{"formula": "orthorhombic As3 Ba6 O1", "sg": "Cmc2_1, orthorhombic", "xc": "r2SCAN+rVV10", "remark": "may be too low, without LO-TO splitting", "highest phonon frequency [cm-1]": 313}
{"formula": "tetragonal Cl2 F4 K2 Sn1", "sg": "I4/mmm, tetragonal", "xc": "DFT-r2SCAN", "nearest neighbours (Sn–F) [Å]": 1.98, "nearest neighbours (Sn–Cl) [Å]": 2.43, "nearest neighbours (K–F) [Å]": 2.64}
{"formula": "orthorhombic Ag1 Sn5", "sg": "Cmmm, orthorhombic", "xc": "DFT-r2SCAN", "mean Bader basin volume (Ag) [Å³]": 21.2, "mean Bader basin volume (Sn) [Å³]": 27.3}
{"formula": "tetragonal Cr1 Sb5 Zr10", "sg": "I422, tetragonal", "xc": "DFT-r2SCAN", "net magnetic moment [μB per atom]": 0.00}
{"formula": "orthorhombic Ge3 Rh1 Sr3", "sg": "Cmcm, orthorhombic", "xc": "DFT-r2SCAN", "interband ε2 (0.5 eV)": 14, "interband ε2 (0.75 eV)": 16, "interband ε2 (1 eV)": 17, "interband ε2 (1.25 eV)": 19, "interband ε2 (1.5 eV)": 18, "interband ε2 (2 eV)": 16}
{"formula": "Bi2O2Te(112) [I4/mmm]/ZrO2(001) [P4_2/nmc] heterojunction", "xc": "r2SCAN+rVV10 with HSE06 band edges", "valence offset (film less substrate) [eV]": 3.77}
{"formula": "tetragonal Co3 Mn1", "sg": "P4/mmm, tetragonal", "xc": "DFT-PBEsol", "remark": "doubtful", "lattice constant a [Å]": 2.801, "lattice constant c [Å]": 11.13}
{"formula": "cubic Au3 Cu1", "sg": "Pm-3m, cubic", "xc": "DFT-r2SCAN", "highest phonon energy [meV]": 23}
{"formula": "rhombohedral Fe1 Nb8(10-10) surface", "sg": "R-3, rhombohedral", "xc": "r2SCAN+rVV10", "work function [eV]": 4.57}
{"formula": "Ag2BiInS4", "sg": "Pmn21", "xc": "r2SCAN+rVV10", "highest phonon frequency [cm-1]": 365, "highest longitudinal phonon frequency at gamma [cm-1]": 360, "mean phonon frequency [cm-1]": 156, "Debye temperature of the mean phonon frequency [K]": 299, "widest phonon gap [cm-1]": 18, "zero point energy [meV/atom]": 28.9}
{"formula": "orthorhombic B1 N2 Ti4", "sg": "Cmcm, orthorhombic", "xc": "DFT-r2SCAN", "reflectance (450 nm) [%]": 47, "reflectance (550 nm) [%]": 46, "reflectance (633 nm) [%]": 50, "reflectance (650 nm) [%]": 51}
{"formula": "monoclinic In4 Mn1 S8 Zn1", "sg": "Cm, monoclinic", "xc": "r2SCAN+rVV10 and PBEsol+U", "remark": "signs depend on the cell's orientation", "piezoelectric strain coefficient (d31) [pC/N]": -0.7, "piezoelectric strain coefficient (d32) [pC/N]": -1.0, "piezoelectric strain coefficient (d33) [pC/N]": 1.2, "piezoelectric strain coefficient (d35) [pC/N]": 1.7}